Calculated properties

Crystal; Symmetry; System; Method; Volume [Å³ per atom]
Mn3O8Sn; P6_3mc, #186; -; r²SCAN+U; 11.0
As3Cd2Ge2P; C2, #5; -; HSE06; 24.6
AlCu2InS3Se; P1, #1; -; LDA; 19.6
Br4ClIZr2; Cm, #8; Cm configuration, 33% heteroatomic pairs; HSE06+D3; 34.4
MnZnZr2; P4/mmm, #123; P = 7.5 GPa; PBEsol; 15.8
FO4PSn2; P-42_1m, #113; -; r²SCAN+rVV10; 16.6
AgS; C2/c, #15; -; r²SCAN; 19.9
KDyO2; R-3m; -; SevenNet-0 (machine-learned potential); 16.5